{"compound": "CaGeLaSn", "space_group": "Amm2", "method": "SG4", "cell volume V [Å³]": 221.2, "number of atoms in the cell": 8}
{"compound": "Ni3Sn-type InNi₃", "method": "r²SCAN", "unit cell volume (Z = 2) [Å³]": 101.3}
{"compound": "Nb3Ru5Ir4", "space_group": "Pmmm", "method": "r²SCAN", "unit cell volume (Z = 1) [Å³]": 175.6}
{"compound": "YTiSi", "space_group": "P4/nmm", "method": "r2SCAN+D4", "cell volume [Å³]": 123.2, "number of atoms in the cell": 6, "volume per atom [Å³]": 20.53}
{"compound": "GeLi₂S₂Se₂Sr", "space_group": "C2", "method": "PBEsol", "conventional cell volume (16 atoms) [Å³]": 351.0}
{"compound": "La₂MgO₆Ti", "space_group": "C2/m", "method": "r²SCAN", "cell volume V [Å³]": 243.0, "number of atoms in the cell": 20}
{"compound": "Bi8O8Te3S", "space_group": "P4/mmm", "method": "PBEsol", "unit cell volume (20 atoms) [Å³]": 386.2, "volume per atom [Å³]": 19.31}
{"compound": "Cu₃Ni", "space_group": "Cmmm", "method": "LDA", "volume of the unit cell [Å³]": 85.44, "number of formula units Z": 2}